Calculated properties

We ran r²SCAN with HSE06 band edges on the Sn_{In} defect in trigonal Ag2ScInO4 (P-3m1) (chemical potentials set by the host's decomposition products) and found that its formation energy with Fermi level in mid gap is 0.19 eV. We ran r²SCAN with HSE06's shift on amorphous Se-Ag-Ge-Sb (18 at.% Ag, 17 at.% Ge and 17 at.% Sb, balance Se) (remark: a learned potential made the glass) and found that its refractive index at 1550 nm is 3.452.